Task: estimate the HSEsol result for lanthanum gallium zirconium oxide (La7Ga16ZrO36) in No. 1.
Answer: computed band gap 1.0 eV

Task: estimate the DFT (PBEsol) result for Co3CuNi4 intermetallic in No. 8 (under biaxial strain of +3% in the (001) plane).
Answer: computed band gap 0.0 eV